1. C12H9BrClN3O4 (P-1): r2SCAN+rVV10 abs(C_Q) for Cl 70.6 MHz, position of the highest-frequency peak in the chlorine NQR spectrum 35.4 MHz
2. C₁₃H₁₀BrNO (P1̄): r2SCAN+rVV10 abs(C_Q) for N 3.59 MHz, position of the highest-frequency peak in the nitrogen NQR spectrum 2.91 MHz, main component V_zz of the EFG tensor at Br 73.4 ×10²¹ V/m², EFG asymmetry parameter η at the Br site 0.11, abs(C_Q) for Br 548 MHz, position of the highest-frequency peak in the bromine NQR spectrum 275 MHz
3. VTiInBr₆ (C2): r2SCAN+U+rVV10 abs(C_Q) for Ti 49.2 MHz, position of the highest-frequency peak in the titanium NQR spectrum 10.3 MHz, main component V_zz of the EFG tensor at V 0.33 ×10²¹ V/m², EFG asymmetry parameter η at the V site 0.26, abs(C_Q) for V 0.412 MHz, position of the highest-frequency peak in the vanadium NQR spectrum 0.088 MHz
4. Ga₂Ta₃N (P4₁32): r2SCAN abs(C_Q) for Ga 18.3 MHz, position of the highest-frequency peak in the gallium NQR spectrum 9.15 MHz, main component V_zz of the EFG tensor at N -0.62 ×10²¹ V/m², EFG asymmetry parameter η at the N site 0.00, abs(C_Q) for N 0.306 MHz, position of the highest-frequency peak in the nitrogen NQR spectrum 0.229 MHz
5. KNF₆ (R3̄m): r2SCAN abs(C_Q) for N 0.017 MHz, position of the highest-frequency peak in the nitrogen NQR spectrum 0.013 MHz, main component V_zz of the EFG tensor at F 38.0 ×10²¹ V/m², EFG asymmetry parameter η at the F site 0.03
6. Ru₃CrSc₂ (P6₃/mmc): r2SCAN abs(C_Q) for Cr 11.5 MHz, position of the highest-frequency peak in the chromium NQR spectrum 5.75 MHz, main component V_zz of the EFG tensor at Ru 2.69 ×10²¹ V/m², EFG asymmetry parameter η at the Ru site 0.29, abs(C_Q) for Ru 29.9 MHz, position of the highest-frequency peak in the ruthenium NQR spectrum 8.83 MHz
7. C₁₀H₁₀N₁₂NiO₂ (P2₁/c): r2SCAN+rVV10 abs(C_Q) for O 7.59 MHz, position of the highest-frequency peak in the oxygen NQR spectrum 2.10 MHz
8. BiInCa (Cmcm): r2SCAN+rVV10 abs(C_Q) for In 289 MHz, position of the highest-frequency peak in the indium NQR spectrum 45.7 MHz, main component V_zz of the EFG tensor at Bi -40.3 ×10²¹ V/m², EFG asymmetry parameter η at the Bi site 0.07, abs(C_Q) for Bi 411 MHz, position of the highest-frequency peak in the bismuth NQR spectrum 68.5 MHz
9. VAuBaTe₃ (P2₁/m): r2SCAN+rVV10 abs(C_Q) for V 4.79 MHz, position of the highest-frequency peak in the vanadium NQR spectrum 1.01 MHz
10. C₂₄H₂₈LiN₈PrS₄ (I4̄): r2SCAN+rVV10 abs(C_Q) for S 32.0 MHz, position of the highest-frequency peak in the sulfur NQR spectrum 16.5 MHz
11. LaMn2Si2 (I4/mmm): r2SCAN abs(C_Q) for Mn 2.62 MHz, position of the highest-frequency peak in the manganese NQR spectrum 0.785 MHz, main component V_zz of the EFG tensor at Si 3.19 ×10²¹ V/m², EFG asymmetry parameter η at the Si site 0.00
12. MnLi₂RbCl₆ (P1): r2SCAN+U+rVV10 abs(C_Q) for Mn 13.8 MHz, position of the highest-frequency peak in the manganese NQR spectrum 4.15 MHz